{"formula": "HfNbSi2", "sg": "Pmc21", "xc": "r2SCAN", "elastic constant C44 [GPa]": 96.8, "elastic constant C55 [GPa]": 144, "elastic constant C66 [GPa]": 102}
{"formula": "CeRuSn", "sg": "C2/m", "xc": "r2SCAN", "mean Bader basin volume V_Bader of Ce [Å³]": 21.4, "mean Bader basin volume V_Bader of Ru [Å³]": 21.7, "mean Bader basin volume V_Bader of Sn [Å³]": 25.5}
{"formula": "Sc2MnSnC", "sg": "P4/mmm", "xc": "r2SCAN", "maximum ρλ over the transport axes [×10⁻¹⁶ Ω m²]": 67.1}
{"formula": "Li4Mn3Cr(PO4)4", "sg": "Pm", "xc": "r2SCAN+U", "n(Mn 3d) per atom summed over filled states": 5.2, "DOS-weighted average of E − E_VBM over occupied Mn 3d states [eV]": -3.83, "n(Cr 3d) per atom summed over filled states": 4.4, "DOS-weighted average of E − E_VBM over occupied Cr 3d states [eV]": -1.84, "n(P 3p) per atom summed over filled states": 1.1, "DOS-weighted average of E − E_VBM over occupied P 3p states [eV]": -8.12}
{"formula": "Sc₆SbSe₂S₃", "sg": "C2/m, no. 12", "xc": "r2SCAN", "main component Vzz of the EFG tensor at Sb [×10²¹ V/m²]": 3.43, "η of the EFG at Sb": 0.20, "absolute value of the nuclear quadrupole coupling constant of antimony [MHz]": 45.0, "highest-frequency Sb NQR line [MHz]": 13.4, "main component Vzz of the EFG tensor at Se [×10²¹ V/m²]": 3.68, "η of the EFG at Se": 0.17}
{"formula": "SbSI", "sg": "Pnma, no. 62", "xc": "r2SCAN", "bulk modulus B [GPa]": 14}
{"formula": "MgCd4S5", "sg": "I-4", "xc": "AMSET without the carriers' screening of phonons (r2SCAN's bands fitted to HSE06's, with spin-orbit coupling)", "hole mobility at 900 K (AMSET) [cm²/Vs]": 3, "(S²σ)_max for hole doping (AMSET, T = 900 K) [μW/(cm K²)]": 13.3, "Seebeck coefficient calculated with AMSET at 900 K and a hole concentration of 10¹⁹ cm⁻³ [μV/K]": 558, "maximum p-type thermoelectric figure of merit at 900 K (assumed κL)": 0.79, "AMSET hole mobility along the second-best axis at 900 K [cm²/Vs]": 3, "hole POP scattering rate at 900 K (undoped crystal) [per ps]": 425.6}
{"formula": "Co₅Pt₄", "sg": "I4/mmm, no. 139", "xc": "r2SCAN", "plasma frequency ωp [eV]": 5.26, "Fermi-surface rms average of vF [×10⁵ m/s]": 5.27, "ρ0 × λ [×10⁻¹⁶ Ω m²]": 11.5, "smallest principal plasma frequency [eV]": 5.25, "largest principal plasma frequency [eV]": 5.27, "best-axis ρλ [×10⁻¹⁶ Ω m²]": 9.97}
{"formula": "δ-ZnCl₂", "xc": "r2SCAN+rVV10 and r2SCAN", "k²_max (thickness-shear mode) [%]": 6.2, "maximum clamped-film piezoelectric constant e31,f [C m⁻²]": 0.22, "highest piezoelectric harvester figure of merit [GPa]": 0.99}
{"formula": "skutterudite CoAs₃", "sg": "Im3̄, no. 204", "xc": "r2SCAN", "formation energy from the elements [eV/atom]": -0.28}
{"formula": "MgZrWO₆", "sg": "P4₂nm, no. 102", "xc": "r2SCAN", "remark": "signs depend on the cell's orientation", "second-order non-linear optical coefficient d33 [pm/V]": 6.54, "second-order non-linear optical coefficient d31 [pm/V]": -0.90}
{"formula": "Sr₂LuPaO₆", "sg": "P2₁/c, no. 14", "xc": "HSE06", "calculated bandgap energy [eV]": 5.36}